Formula & Symmetry & Functional & Result \\
\hline
Pd7CuSb2 & I4/mmm & DFT-r2SCAN & plasma frequency 5.05 eV; rms Fermi velocity 6.86 ×10⁵ m/s; resistivity times mean free path 14.4 ×10⁻¹⁶ Ω m²; lowest plasma frequency 4.65 eV; highest plasma frequency 5.75 eV; resistivity times mean free path along best axis 11.6 ×10⁻¹⁶ Ω m² \\
orthorhombic ZrTiPt & #74 & DFT-r2SCAN & plasma frequency 2.77 eV; rms Fermi velocity 2.79 ×10⁵ m/s; resistivity times mean free path 18.8 ×10⁻¹⁶ Ω m²; lowest plasma frequency 2.62 eV; highest plasma frequency 2.86 eV; resistivity times mean free path along best axis 16.9 ×10⁻¹⁶ Ω m² \\
cubic Au$_4$SnSb & #216 & DFT-r2SCAN & plasma frequency 4.98 eV; rms Fermi velocity 8.23 ×10⁵ m/s; resistivity times mean free path 16.7 ×10⁻¹⁶ Ω m² \\
tetragonal Ba$_2$Rh$_3$AgBi$_4$ & #115 & r²SCAN+rVV10 & plasma frequency 3.74 eV; rms Fermi velocity 4.64 ×10⁵ m/s; resistivity times mean free path 16.9 ×10⁻¹⁶ Ω m²; lowest plasma frequency 2.69 eV; highest plasma frequency 4.17 eV; resistivity times mean free path along best axis 13.8 ×10⁻¹⁶ Ω m² \\
Ca3Au2Ga & P4/mmm & DFT-r2SCAN & plasma frequency 5.61 eV; rms Fermi velocity 6.88 ×10⁵ m/s; resistivity times mean free path 12.4 ×10⁻¹⁶ Ω m²; lowest plasma frequency 4.73 eV; highest plasma frequency 6.00 eV; resistivity times mean free path along best axis 11.0 ×10⁻¹⁶ Ω m² \\
orthorhombic Ba$_3$Pt$_2$Sb$_3$ & #63 & r²SCAN+rVV10 & plasma frequency 2.89 eV; rms Fermi velocity 4.89 ×10⁵ m/s; resistivity times mean free path 30.0 ×10⁻¹⁶ Ω m²; lowest plasma frequency 1.79 eV; highest plasma frequency 3.83 eV; resistivity times mean free path along best axis 17.8 ×10⁻¹⁶ Ω m² \\
rhombohedral Ag$_6$AsCl$_{12}$ & #148 & r²SCAN+rVV10 & plasma frequency 1.26 eV; rms Fermi velocity 2.09 ×10⁵ m/s; resistivity times mean free path 67.1 ×10⁻¹⁶ Ω m²; lowest plasma frequency 0.22 eV; highest plasma frequency 1.53 eV; resistivity times mean free path along best axis 45.3 ×10⁻¹⁶ Ω m² \\
Mg3Pt12Bi & P4/mmm & DFT-r2SCAN & plasma frequency 3.98 eV; rms Fermi velocity 3.61 ×10⁵ m/s; resistivity times mean free path 12.5 ×10⁻¹⁶ Ω m²; lowest plasma frequency 2.91 eV; highest plasma frequency 4.42 eV; resistivity times mean free path along best axis 10.3 ×10⁻¹⁶ Ω m² \\